Calculated properties

| Compound | Space group | Theory | Result |
|---|---|---|---|
| monoclinic Sr2InWO6 | P2_1/c | r2SCAN+U | conduction-band effective mass at 11° from the a axis 3.1 m₀; me*[010] 4.3 m₀; conduction-band effective mass at 11° from the normal to the (001) plane 8.0 m₀ |
| Li5WBr8 | Cmmm | r2SCAN+U | effective mass of electrons along the crystallographic a axis 6.2 m₀; effective mass of electrons along the crystallographic c axis 6.2 m₀; me*[010] 29 m₀ |
| rhombohedral C9H27Si3Sn | R32 | r2SCAN+rVV10 | me* in the ab plane 0.64 m₀; effective mass of electrons along the crystallographic c axis 2.5 m₀ |
| monoclinic NaLi2TiF8 | P2/m | r²SCAN | me* at 8° from [101] 4.5 m₀; me* at 8° from [10−1] 42 m₀ |
| tetragonal K5AgO2Se | P4/mmm | r2SCAN+rVV10 | me* in the ab plane 1.0 m₀; effective mass of electrons along the crystallographic c axis 2.1 m₀ |
| C12H10N2PtS2 | C2/c | r2SCAN+rVV10 | mn* at 5° to the bc-plane normal 3.2 m₀; me*[010] 5.9 m₀; me* at 5° from c 31 m₀ |
| BaLuCo4O7 | Pna21 | r2SCAN+U | effective mass of electrons along the crystallographic a axis 17 m₀; me*[010] 21 m₀; effective mass of electrons along the crystallographic c axis 25 m₀ |
| CaSe2 | C2/c | r2SCAN+rVV10 | effective mass of electrons along the crystallographic a axis 0.073 m₀; me*[010] 0.32 m₀; out-of-plane (⊥ ab) electron effective mass m* 14 m₀ |